Crystal & Symmetry & Method & Result \\
\hline
Pb3Te2Br2 & P-1 & PET-MAD-S 1.6 (machine-learned potential) & volume of the unit cell 271.3 Å³; number of formula units Z 1; volume per atom 38.75 Å³ \\
Co4Fe3Si & Im-3m & DFT-PBE & volume of the unit cell 181.0 Å³; number of formula units Z 2 \\